r2SCAN+rVV10 run on tetragonal As1 Bi1 In2 K2 (P4mm) finished: G-modulus = 6 GPa, Young's modulus E = 18 GPa
r²SCAN run on tetragonal Al1 Cu2 Mg8 Zn1 (P422), ε_[001] = +1%, uniaxial finished: lowest optical-branch frequency at the BZ center (negative for an imaginary mode) = 103.3 cm^-1
r2SCAN and r2SCAN+rVV10 run on tetragonal Al2 Ba1 Te4 (I422) finished: electronic dielectric constant = 6.24, vibrational part of the static dielectric constant = 3.56, index of refraction (n) = 2.50, linear birefringence = 0.240, reflectance in the transparent region below the gap = 0.183, optical polarizability = 37.3 Å³ per formula unit
r²SCAN run on orthorhombic La1 Pd5 Sb2 (Immm) finished: N(EF) including spin-orbit coupling = 0.58 per eV per atom
r²SCAN run on tetragonal Ag1 Au1 Ta1 (P4/nmm) finished: EFG asymmetry parameter η at the Ta site = 0.00, EFG Vzz (Ag) = 1.17 ×10²¹ V/m², EFG asymmetry parameter η at the Ag site = 0.00
HSE run on hexagonal Al1 Pt2 Y1 (P63/mmc) finished: computed VBM–CBM gap = 0.0 eV
r²SCAN run on tetragonal Au1 Ga2 Li1 S4 (I-4) finished: formation enthalpy = -0.8 eV atom⁻¹
r²SCAN run on MgPdPtZn (F-43m) finished: DOS at the Fermi level = 0.34 per eV per atom
r²SCAN run on cubic ordered Mg0.25Zn0.75Te (P-43m), biaxially strained by +3% in the (110) plane, cell otherwise fixed finished: lowest optical-branch frequency at the BZ center (negative for an imaginary mode) = 59.23 cm^-1, mean high-frequency relative permittivity = 7.115, directionally averaged long-wavelength refractive index = 2.667
r2SCAN+rVV10 run on Pca21 HfO2(110) on a F-43m GaAs(110) substrate finished: W_sep = 0.91 J m-2, shortest interatomic distance across the interface = 1.79 Å, interface dipole (ID) = -1.02 eV
r²SCAN run on orthorhombic Mg1 Sc1 Y1 (Cmcm) finished: average partial charge on yttrium by Bader partitioning = 0.59 e, average partial charge on scandium by Bader partitioning = 0.23 e, average partial charge on magnesium by Bader partitioning = -0.82 e
r²SCAN run on hexagonal Ca3 Pt1 Sn5 (P-62m) finished: elastic constant C11 = 69.4 GPa, elastic constant C12 = 65.6 GPa, elastic constant C13 = 29.0 GPa, elastic constant C33 = 105 GPa, elastic constant C44 = 23.9 GPa
r2SCAN-L run on orthorhombic B3 W2 (Imm2), -0.5% equibiaxial strain in (100) finished: DOS within ~0.2 eV of EF = 0.259 states/eV per atom
PBEsol+SOC run on trigonal N1 Ta1 W1 (P31m) finished: DOS within ~0.2 eV of EF = 0.468 states/eV per atom
PBEsol with spin–orbit coupling run on hexagonal Ir1 Sc3 Te2 Zr3 (P-62m) finished: ΔSC = 0.093 meV, London penetration depth λL = 87 nm, superconducting coherence length = 440 nm, phonon-enhanced Sommerfeld coefficient = 23 mJ/(K² mol of formula units), N_↑(EF) + N_↓(EF) = 0.74 per eV per atom, plasma frequency = 2.8 eV
r2SCAN+DMFT at 600 K run on GaV4O10 (C2/m), double counting: following, bands: r2scan, kelvin: 600 finished: magnetic-ion PDOS normalized to the total DOS at the poorer DMFT gap edge (0 when the gap is absent or determined by a wide band) = 0.00 %
GGA-PBEsol run on rhombohedral Al1 Bi2 O6 Ru1 (R-3), +0.5% equibiaxial strain in (0001) finished: volume per atom = 12 Å³ per atom
r2SCAN+rVV10 with HSE06 band edges run on tetragonal Al2 Bi1 Sb1 (I-42d), Bi_i, at the chemical potential limit most favorable to the defect (remark: further charges may be stable) finished: energy of formation for net charge +3 with the electron chemical potential at the VBM = 2.28 eV, energy of formation for net charge +2 with the electron chemical potential at the VBM = 2.50 eV, energy of formation for net charge +1 with the electron chemical potential at the VBM = 2.74 eV, energy of formation for net charge 0 with the electron chemical potential at the VBM = 3.24 eV, energy of formation for net charge -1 with the electron chemical potential at the VBM = 3.97 eV, energy of formation for net charge -2 with the electron chemical potential at the VBM = 5.80 eV
r²SCAN run on hexagonal Co1 Ru7 (P-6m2), V_Co×, under cobalt-rich conditions finished: formation energy = 2.1 eV
r2SCAN with spin–orbit coupling run on rhombohedral Br8 K3 Mg1 Tl3 (R-3m) finished: r2SCAN Eg w/ SOC = 3.61 eV
r2SCAN+rVV10 run on tetragonal C10H4Cl8N2Zn (P42nm) finished: 1s orbital population per H atom (occupied states) = 0.7, H 1s-band center vs. VBM (occupied states) = -5.80 eV, 3p orbital population per Cl atom (occupied states) = 5.2, Cl 3p-band center vs. VBM (occupied states) = -2.29 eV
r2SCAN with HSE06 band edges run on tetragonal Ag2 Ge1 Mg1 O4 (I-4), V_Ge (remark: further charges may be stable) finished: lattice relaxation energy for electron capture by the +1 charge state = 0.45 eV, average phonon energy ⟨ħω⟩ for electron trapping at a defect of charge +1 = 29 meV, emission FWHM at 300 K for electron capture in charge state +1 = 0.38 eV
r²SCAN run on monoclinic La16 O16 Os1 S8 Se3 (Cm) finished: G-modulus = 34 GPa, Young's modulus E = 89 GPa
r2SCAN+rVV10 run on tetragonal Ba2 Hf1 S2 Se2 (I4/mmm), T = 300 K finished: phonon thermal conductivity (κph) = 2.3 W/m-K, lattice thermal conductivity without isotope scattering = 2.3 W/m-K, κ_lat (grain size 100 nm) = 1.8 W/m-K, thermal diffusivity of the lattice = 1.6 mm²/s, ρc_v = 1.38 MJ/(m³ K), specific-heat-weighted anharmonic phonon linewidth in percent of frequency = 3.3
r²SCAN run on orthorhombic Ga2 Si2 Ti5 (Cmce) (remark: elastically unstable) finished: elastic constant C44 = 56.2 GPa, elastic constant C55 = 56.7 GPa, elastic constant C66 = -66.4 GPa
r2SCAN+rVV10 run on P4/nmm PrSF(001) on a P63mc CdBr2(0001) [4H polytype] substrate finished: W_sep = 0.213 J m-2, shortest interatomic distance across the interface = 3.57 Å, interface dipole (ID) = 0.170 eV
r2SCAN+rVV10 run on orthorhombic C4 Cl2 N4 S4 (Pbca) finished: EFG Vzz (Cl) = 36.5 ×10²¹ V/m², EFG asymmetry parameter η at the Cl site = 0.13, Cl quadrupolar coupling magnitude = 72.2 MHz, frequency of the uppermost Cl NQR line = 36.2 MHz
MS-PBEl run on tetragonal Ba1 Cu2 Eu1 F2 Se2 (P4mm) finished: magnetic moment per atom = 0.9 Bohr magnetons per atom
HSE06 with spin–orbit coupling run on CaIrO3-type sodium magnesium fluoride, CB electrons finished: thermopower at 300 K for a doping level of 1e+18 cm⁻³ = -414 uV/K, thermopower at 300 K for a doping level of 1e+19 cm⁻³ = -223 uV/K, thermopower at 300 K for a doping level of 1e+20 cm⁻³ = -73 uV/K
r²SCAN run on Y2Pd5Ga (I4mm) finished: volume per atom = 18 Å³ per atom
r²SCAN run on orthorhombic Ag2 Ga1 In1 Sr1 (Imm2) finished: real part ε1 of the complex permittivity for 633 nm light = -5.8, ε″(633 nm) = 19
r²SCAN run on tetragonal Mg1 Ti2 Zr3 (P4/mmm) finished: free-carrier plasma frequency = 3.60 eV, root-mean-square Fermi velocity = 3.21 ×10⁵ m/s, ρ·λ = 13.3 ×10⁻¹⁶ Ω m², plasma frequency along the direction where it is lowest = 2.71 eV, ħω_p (max) = 3.97 eV, ρλ product along the best axis = 10.6 ×10⁻¹⁶ Ω m²